crystal	symmetry	theory	cell volume [Å³]	number of atoms in the cell	volume per atom [Å³]
La16Ni7CrO24F16	P-1	r2SCAN+U	865.3	64	13.52